Calculations on BaGdAuSe2S (Cmcm) with r2SCAN+rVV10 yield a splitting between the top valence band and the next same-spin band of 0.13 eV. With r2SCAN, we obtain for LuRu2 (P63/mmc) an elastic shear modulus of 49.0 GPa, a modulus of elasticity of 135 GPa, a lateral contraction ratio ν of 0.38, a crystal density of 12.3 g cm⁻³, a bulk modulus under hydrostatic loading of 190 GPa and an elastic anisotropy (universal index) of 0.05. Calculations on La2Au3Ga2 (Cmcm) with r2SCAN yield a mean atoms-in-molecules (AIM) basin volume for La of 22.2 Å³, a mean atoms-in-molecules (AIM) basin volume for Au of 26.9 Å³ and a mean atoms-in-molecules (AIM) basin volume for Ga of 16.9 Å³. With HSE06, we obtain for Cs3La2NpTe6 (C2/m) a calculated smallest direct gap of 2.21 eV. With r2SCAN, we obtain for Li4GeTcO6 (C2) a mean atoms-in-molecules (AIM) basin volume for Li of 2.9 Å³, a mean atoms-in-molecules (AIM) basin volume for Ge of 6.1 Å³, a mean atoms-in-molecules (AIM) basin volume for Tc of 10.4 Å³ and a mean atoms-in-molecules (AIM) basin volume for O of 13.0 Å³. With r2SCAN+rVV10, we obtain for RbNaPbSe2 (C2/m) a calculated smallest direct gap of 1.94 eV and a calculated band gap including spin-orbit coupling of 1.53 eV. Calculations on Cs2NaWCl6 (Fm-3m) with r2SCAN+U+rVV10 shifted to the HSE06 gap yield a refractive index extrapolated to infinite wavelength of 1.83, an electronic dielectric constant of 3.33, an index of refraction at 589 nm of 1.86, a Vd of 30, a direct absorption edge (α = 1 μm⁻¹) of 3.93 eV and a calculated offset of the absorption onset above the band gap of 0.78 eV. Calculations on Ca2TiO4 (P4122) with r2SCAN yield an average volume per atom of 13.5 A^3/atom. With r2SCAN, we obtain for CoNi2Sb6 (P-31m) a L* value of 86, a CIE 1976 a* coordinate of 0.00, a b* coordinate in CIELAB colour space of 0.00 and a CIELAB chroma of 0.00. With r2SCAN+rVV10, we obtain for LaAg3Cl6 (R-3) a lanthanum electric field gradient (Vzz) of -5.66 ×10²¹ V/m², a (Vxx − Vyy)/Vzz at the La site of 0.00, an unsigned quadrupole coupling constant (QCC) of La of 28.2 MHz, a highest zero-field quadrupole resonance frequency of the La nuclei of 6.04 MHz, a chlorine electric field gradient (Vzz) of 2.60 ×10²¹ V/m² and a (Vxx − Vyy)/Vzz at the Cl site of 0.65. With r2SCAN, we obtain for the (112) surface of SrAu2Sn2 (P4/nmm) a surface formation energy of 0.62 J/m². With r2SCAN, we obtain for Y5RhPd4 (P4/mmm) a dNN(Y–Rh) of 2.97 Å and a dNN(Y–Pd) of 3.02 Å. With r2SCAN+rVV10 with HSE06 band edges, we obtain for S on Se's site in BiSiSe3 (R-3) (in the growth that favours it most) (remark: further charges may be stable) a midgap formation energy of 0.19 eV. Calculations on NbCrP (P-62m) with r2SCAN yield an elastic shear modulus of 120 GPa, a modulus of elasticity of 298 GPa, a lateral contraction ratio ν of 0.24, a crystal density of 7.12 g cm⁻³, a bulk modulus under hydrostatic loading of 193 GPa and an elastic anisotropy (universal index) of 0.27. Calculations on TaCrB2 (Amm2) with r2SCAN yield a N_5d(EF) of Ta in states/(eV·Ta atom) of 0.52, a N_3d(EF) of Cr in states/(eV·Cr atom) of 1.30 and a N_2p(EF) of B in states/(eV·B atom) of 0.11. Calculations on Sr2ZnP2 (Cmc21) with r2SCAN+rVV10 shifted to the HSE06 gap yield a calculated offset of the absorption onset above the band gap of 0.28 eV, a direct absorption edge (α = 10 μm⁻¹) of 2.61 eV, a direct contribution to the absorption coefficient at 589 nm of 4.1 per μm and a η_max of an ideal 0.5 μm thick solar cell (direct transitions only) of 22.3 %.